| formula | space group | method | volume from machine-learning force field relaxation without DFT refinement [A^3/atom] | MLIP formation energy of the MLIP-relaxed structure [eV atom⁻¹] | energy above hull (E_hull) from relaxation with only a machine learning interatomic potential [meV/atom] |
|---|---|---|---|---|---|
| ScSeI | P3m1, #156 | a learned potential, which relaxed it where DFT didn't | 28.94 | -1.687 | 40 |
| trititanium tetranitride | I4/mmm, #139 | a learned potential, which relaxed it where DFT didn't | 10.16 | -1.295 | 250 |
| manganic oxide | C2/m, #12 | a learned potential, which relaxed it where DFT didn't | 10.69 | -1.947 | 92 |
| WAsTe | R-3m, #166 | a learned potential, which relaxed it where DFT didn't | 21.90 | -0.067 | 64 |